DFT results

crystal, space group, case, theory, remark, result
Ca2PtO4, Pbam, -, r²SCAN, -, hull distance 0.0 meV/atom; cohesive energy 5.24 eV per atom; crystal density 6.42 g cm⁻³; formation energy with SOC -2.227 eV per atom
Er6Co2Ga, Immm, -, r²SCAN, -, Er 5d electron count per atom (filled states) 2.1; centre of gravity of the occupied Er 5d states with respect to the Fermi energy -1.61 eV; Co 3d electron count per atom (filled states) 7.9; centre of gravity of the occupied Co 3d states with respect to the Fermi energy -1.79 eV; Ga 4s electron count per atom (filled states) 1.2; centre of gravity of the occupied Ga 4s states with respect to the Fermi energy -6.23 eV
ScAl2GaN4, Cmmm, -, PBEsol, -, electron band mass 0.52 mₑ
BaAg2Sn3, P6/mmm, -, BLYP, -, lowest zone-center optical phonon frequency (negative if imaginary) 18.88 cm-1
SrCu2Ge, P63/mmc, -, r²SCAN, -, imaginary part of the dielectric constant due to interband transitions at 0.5 eV 24; imaginary part of the dielectric constant due to interband transitions at 0.75 eV 15; imaginary part of the dielectric constant due to interband transitions at 1 eV 17; imaginary part of the dielectric constant due to interband transitions at 1.25 eV 15; imaginary part of the dielectric constant due to interband transitions at 1.5 eV 12; imaginary part of the dielectric constant due to interband transitions at 2 eV 12
K3Li2VF8, P-3m1, -, r²SCAN+U, -, electron effective mass for density of states calculations 10 mₑ; conduction band effective density of states N_c at 300 K 8.1e+20 per cm³; energy separation to the next conduction band of the same spin 2.31 eV; energy of the opposite-spin conduction band minimum above the CBM 1.25 eV; hole mass 23 mₑ; valence band DOS mass 16 mₑ
CaInF3, R3m, -, r²SCAN, -, electron band mass 0.51 mₑ
As2Se3, P-1, "point defect F(Se), Wyckoff position 2i (0.32, 0.78, 0.89), at the chemical potential limit that most favours the defect", r²SCAN+rVV10 with HSE06 band edges, -, defect formation energy at the valence band maximum (q = +1) 0.58 eV; defect formation energy at the valence band maximum (q = 0) 1.59 eV; defect formation energy at the valence band maximum (q = -1) 1.96 eV
KScRu2O6, Imm2, "(100)-oriented surface, slab thickness = 5.6 Å", r²SCAN, -, ⟨d_NN⟩ 1.974 Å; slab thickness between the outermost nuclei 4.677 Å; shortest interatomic distance 1.816 Å
Y2ZnIn, P4/mmm, "+2.4% uniaxial strain along [001], other dimensions held", PBEsol, -, lowest zone-center optical phonon frequency (negative if imaginary) 98.20 cm-1
Ir3Si on amorphous ZrO2, -, -, r²SCAN with HSE06 band edges, a learned potential made the glass; doubtful, p-type barrier height 3.274 eV
KNdTe2, R-3m, -, r²SCAN+rVV10 shifted to the HSE06 gap, -, n_⊥c (λ = 589 nm) 2.94; index of refraction along c at a wavelength of 589 nm 2.60
Hf3Si2, P4/mbm, -, r²SCAN, -, compression modulus 150 GPa
Hf2Zn, I4/mmm, "(001) surface, ending in Hf over Hf", r²SCAN, -, work function Φ 3.8 eV
ZnHgSe2, P-4m2, -, r²SCAN, -, enthalpy of formation -0.5 eV per atom
Mg2FeCo3, R-3m, -, r²SCAN, -, elastic modulus c11 219 GPa; elastic modulus c12 78.1 GPa; elastic modulus c13 65.3 GPa; elastic modulus c33 226 GPa; elastic modulus c44 58.2 GPa; elastic modulus c14 9.0 GPa
BaP2O6, P212121, -, r²SCAN, -, powder SHG coefficient 0.05 pm/V; largest nonlinear optical coefficient d with fundamental and second harmonic polarised in the same direction 0.08 pm/V; Miller's delta 0.012 pm/V
La3SnO2, I4/mmm, "point defect La(i)⁰, calculated in a cell of 30 atoms", optPBE-vdW, -, N(E) within ~0.4 eV of E_F 0.497 states/eV per atom
BaUO4, Pbcm, -, r²SCAN shifted to the HSE06 gap + spin-orbit coupling, -, threshold energy for direct absorption of 1 per micrometer 3.79 eV; calculated absorption onset relative to the band gap 0.25 eV; threshold energy for direct absorption of 10 per micrometer 4.64 eV; α at 589 nm (direct transitions only) 0.00 per μm; η_max of an ideal 0.5 μm thick solar cell (direct transitions only) 0.4 %
YZrPd2, P4/mmm, -, r²SCAN, -, perceptual lightness L* 76; CIELAB a* -2; color parameter b* 23; metric chroma C*_ab 23
C6H4LiNO3, C2/c, -, r²SCAN+rVV10, -, mean Bader charge on lithium atoms 0.90 e; mean Bader charge on carbon atoms 0.44 e; mean Bader charge on oxygen atoms -1.11 e; mean Bader charge on nitrogen atoms -0.70 e; mean Bader charge on hydrogen atoms 0.13 e
Ba3SrSn2O6, P-3m1, -, r²SCAN, -, crystal density 5.75 g cm⁻³
cubic KY3F10, -, point defect Mg(Y), r²SCAN with HSE06 band edges, -, "0–0 transition energy for electron capture starting from charge state 0 6.02 eV; E_rel (e⁻ capture at q = 0) 2.80 eV; ⟨ħω⟩ (e⁻ capture, initial q = 0) 54 meV; lower bound on the Huang–Rhys factor S for electron capture in charge state 0 52.0; classical energy barrier to non-radiative electron capture by the defect in charge state 0 0.92 eV; PL band maximum ħω_max for radiative capture of a CBM electron in charge state 0 3.22 eV"
AgGeP, R3m, -, PBEsol, -, hole effective mass m_h* harmonically averaged over directions 0.266 mₑ; arithmetic mean of the Voigt and Reuss shear moduli 26.74 GPa; Hill-averaged Young's modulus 70.63 GPa; elastic stiffness constant C11 107.7 GPa; elastic stiffness constant C12 24.04 GPa
Lu6Mn23, Fm-3m, -, r²SCAN, -, compression modulus 72 GPa
Y6InS4, Cmcm, -, r²SCAN, -, number of electrons outside the atoms per formula unit 0.23
NaPd3Si2, Imm2, electrons, r²SCAN + spin-orbit coupling, "The undoped crystal's own electrons and holes change the coefficient by 10 μV/K or more up to 10²¹ per cm³ at 300 K, up to 10²¹ at 600 K and up to 10²¹ at 900 K, and the second set's often at heavier doping and lower temperature too. Those values hang on the overlap, and on giving electrons and holes the same relaxation time. HSE06 gives these bands no gap", (PF/τ)_max (300 K) 1.5 ×10¹⁰ W/(m K² s); (PF/τ)_max (600 K) 4.0 ×10¹⁰ W/(m K² s); (PF/τ)_max (900 K) 6.6 ×10¹⁰ W/(m K² s)
CuCoAuSe3, Pm, -, r²SCAN+rVV10, -, crystal density 8.91 g cm⁻³; decomposition energy (negative if stable) 71 meV/atom; cohesive energy 3.70 eV per atom; density of states at the Fermi energy 0.34 per eV per atom
HgZnSeS, R3m, -, r²SCAN + spin-orbit coupling, "The undoped crystal's own electrons and holes change the coefficient by 10 μV/K or more up to 10¹⁸ per cm³ at 600 K and up to 10¹⁹ at 900 K, and the second set's often at heavier doping and lower temperature too. Those values hang on the gap, and on giving electrons and holes the same relaxation time. r2SCAN usually makes a gap too narrow. HSE06 gives these bands a gap of 1.18 eV", intrinsic Seebeck coefficient at 600 K with DOS scattering -483 uV/K; intrinsic Seebeck coefficient at 900 K with DOS scattering -308 uV/K
C18H13F3INO2, P-1, -, r²SCAN+rVV10, -, calculated direct band gap with SOC 2.72 eV
SrCaAg2As2, P-3m1, -, r²SCAN, -, hull distance 19 meV/atom; cohesive energy 3.45 eV per atom; crystal density 5.79 g cm⁻³
Rb2VIBr5, Imm2, -, r²SCAN+U+rVV10, -, size of the I NMR quadrupolar coupling C_Q 695 MHz; highest nuclear quadrupole resonance frequency of iodine 208 MHz